Simulation summary

crystal & functional & N$_{v}$*K* (electrons, G_0W_0) & electron effective mass m* from single-shot GW along the axis of smallest mass [m₀] & G₀W₀ conduction-band effective mass in the heavy-mass direction [m₀] & assured electron complexity factor (G0W0) & assured m*$_{DOS}$,e (G₀W₀) [m₀] \\
\hline
trirutile-type Ta$_{2}$MgO$_{6}$ & G0W0 from r²SCAN & 4.1 & 0.90 & 2.94 & 4.1 & 4.34 \\